DFT results

formula & space group & case & theory & result \\
\hline
KBaSrO$_6$I & R3 & - & MACE-MPA-0 (machine-learned potential) & polycrystalline shear modulus in the Voigt-Reuss-Hill approximation 18.87 GPa; modulus of elasticity (Hill average) 49.34 GPa; elastic stiffness c11 65.40 GPa; elastic stiffness c12 18.53 GPa; elastic stiffness c13 35.02 GPa; elastic stiffness c33 88.86 GPa \\
AgSeO3 & P21/m & in the AgTeO3 lattice & DFT-PBEsol & polycrystalline shear modulus in the Voigt-Reuss-Hill approximation 20.55 GPa; modulus of elasticity (Hill average) 50.93 GPa; Poisson's ratio (Voigt–Reuss–Hill average) 0.239; longitudinal wave velocity of the polycrystalline aggregate 3.231 km/s; speed of sound (shear waves, polycrystal) 1.892 km/s \\
AlSiTe$_3$ & C2/m & - & rVV10 & polycrystalline shear modulus in the Voigt-Reuss-Hill approximation 15.46 GPa; modulus of elasticity (Hill average) 39.42 GPa; Poisson's ratio (Voigt–Reuss–Hill average) 0.275 \\
Li3BiSe4 & Cmmm & - & PET-OMAD-S (machine-learned potential) & polycrystalline shear modulus in the Voigt-Reuss-Hill approximation 23.77 GPa; modulus of elasticity (Hill average) 61.00 GPa; Poisson's ratio (Voigt–Reuss–Hill average) 0.283; longitudinal wave velocity of the polycrystalline aggregate 3.750 km/s; speed of sound (shear waves, polycrystal) 2.062 km/s; Debye characteristic temperature from elastic data 251.0 K \\
EuAgTeF & P4/nmm & - & SevenNet-l3i5 (machine-learned potential) & polycrystalline shear modulus in the Voigt-Reuss-Hill approximation 17.42 GPa; modulus of elasticity (Hill average) 46.21 GPa; elastic stiffness c11 78.33 GPa; elastic stiffness c12 31.41 GPa; elastic stiffness c13 33.81 GPa; elastic stiffness c33 51.77 GPa \\
Ag$_2$ZnSiS$_2$TeSe & Cm & - & MACE-MPA-0 (machine-learned potential) & polycrystalline shear modulus in the Voigt-Reuss-Hill approximation 14.63 GPa; modulus of elasticity (Hill average) 39.66 GPa; maximum zone-centre vibrational frequency of the computational cell 417.0 cm⁻¹; enthalpy of mixing ΔH$_{mix}$ from the Fmm2 end members Ag$_2$ZnSiS$_2$Te$_2$ and Ag$_2$ZnSiS$_2$Se$_2$ -0.174 meV atom⁻¹; Poisson's ratio (Voigt–Reuss–Hill average) 0.355; longitudinal wave velocity of the polycrystalline aggregate 3.638 km/s \\
Hf$_8$Si & I4/mmm & - & MACE-MPA-0 (machine-learned potential) & polycrystalline shear modulus in the Voigt-Reuss-Hill approximation 36.72 GPa; modulus of elasticity (Hill average) 100.1 GPa; elastic stiffness c11 167.6 GPa; elastic stiffness c12 87.38 GPa; elastic stiffness c13 109.8 GPa; elastic stiffness c33 144.8 GPa \\
Hg3Ga3TeSe2I3 & P31m & - & rVV10 & polycrystalline shear modulus in the Voigt-Reuss-Hill approximation 12.17 GPa; modulus of elasticity (Hill average) 31.43 GPa; maximum zone-centre vibrational frequency of the computational cell 237.9 cm⁻¹; enthalpy of mixing ΔH$_{mix}$ from the P3m1 end members HgGaTeI and HgGaSeI -0.296 meV atom⁻¹; Poisson's ratio (Voigt–Reuss–Hill average) 0.291 \\
Mg$_2$PtCu & P4/mmm & - & DFT-HSE06 & polycrystalline shear modulus in the Voigt-Reuss-Hill approximation 33.36 GPa; modulus of elasticity (Hill average) 89.86 GPa; Poisson's ratio (Voigt–Reuss–Hill average) 0.347; longitudinal wave velocity of the polycrystalline aggregate 4.168 km/s; speed of sound (shear waves, polycrystal) 2.019 km/s; Debye characteristic temperature from elastic data 270.4 K \\
MgScGa$_6$ & P4/mmm & - & PET-OMat-S (machine-learned potential) & polycrystalline shear modulus in the Voigt-Reuss-Hill approximation 17.62 GPa; modulus of elasticity (Hill average) 47.93 GPa; elastic stiffness c11 85.11 GPa; elastic stiffness c12 45.71 GPa; elastic stiffness c13 40.85 GPa; elastic stiffness c33 88.42 GPa \\
TiNiSi$_2$ & P4/mmm & - & PET-OMat-S (machine-learned potential) & polycrystalline shear modulus in the Voigt-Reuss-Hill approximation 51.44 GPa; modulus of elasticity (Hill average) 137.9 GPa; Poisson's ratio (Voigt–Reuss–Hill average) 0.341 \\
In4SbP3 & P-43m & - & PET-OMAD-S (machine-learned potential) & polycrystalline shear modulus in the Voigt-Reuss-Hill approximation 27.65 GPa; modulus of elasticity (Hill average) 71.36 GPa; maximum zone-centre vibrational frequency of the computational cell 297.3 cm⁻¹; enthalpy of mixing ΔH$_{mix}$ from the F$\bar{4}$3m end members InP and InSb 36.98 meV atom⁻¹; Poisson's ratio (Voigt–Reuss–Hill average) 0.290; Vickers hardness (empirical model) 4.176 GPa \\